Simulation summary

Task: estimate the r2SCAN result for cubic double perovskite Sr₂YIrO₆.
Answer: maximum oxygen nuclear quadrupole resonance (NQR) frequency 1.05 MHz

Task: estimate the r2SCAN result for monoclinic Au2 Ba8 In1 Pt1 in P2/m.
Answer: maximum indium nuclear quadrupole resonance (NQR) frequency 26.6 MHz